* Hg3S2Te (P3m1): DFT (PBE) cell volume 180.2 Å³, number of atoms in the cell 6
* Ni3Ta5Ba (Pbcm): r2SCAN meta-GGA cell volume 1416 Å³, number of formula units Z 8
* LuRh2Ge2 (I4/mmm): r2SCAN meta-GGA cell volume (Z = 2) 169.9 Å³
* LiRbCl2 (P4/nmm): r2SCAN+rVV10 cell volume 202.2 Å³, number of atoms in the cell 8
* Sr3Si2SnGe (Imm2): DFT (PBEsol) cell volume (Z = 2) 380.0 Å³, volume per atom 27.14 Å³
* WTl2O4 (P-3m1): r2SCAN+rVV10 cell volume (Z = 2) 269.9 Å³, volume per atom 19.28 Å³
* Ca5PbTe6 (C2/m): r2SCAN+rVV10 cell volume 779.0 Å³, number of formula units Z 2
* Na4F (Cmcm): r2SCAN meta-GGA cell volume 1164 Å³, number of atoms in the cell 40, volume per atom 29.11 Å³
* Al2GaN3 (P3m1): SevenNet-l3i5 (machine-learned potential) cell volume (Z = 1) 65.93 Å³
* ZrVMnOs (F-43m): PET-OMat-S (machine-learned potential) cell volume 238.7 Å³, number of atoms in the cell 16
* CrAgO3F (C2/m): rVV10 cell volume 348.2 Å³, number of formula units Z 4
* AlTaHf (P63/mmc): DFT (PBEsol) cell volume 107.2 Å³, number of formula units Z 2
* Pd3PtP (C2/m): N12 cell volume 297.2 Å³, number of atoms in the cell 20
* Ge2SiP3 (Cm): PBE+D3(BJ) cell volume (Z = 4) 468.7 Å³, volume per atom 19.53 Å³
* GaIn5SbAs5 (P3m1): r2SCAN meta-GGA cell volume (12 atoms) 342.9 Å³
* RuSnSr2O6 (C2/m): r2SCAN meta-GGA cell volume 256.4 Å³, number of atoms in the cell 20